Computed values

Q: What does r²SCAN+rVV10 give for Na2ReCl6 [R-3]?
A: The magnetic moment per formula unit is 0.00 μB.

Task: estimate the r²SCAN+rVV10 result for rhombohedral Mg26SnAs18 [#166].
Answer: net magnetic moment per formula unit 0.00 μB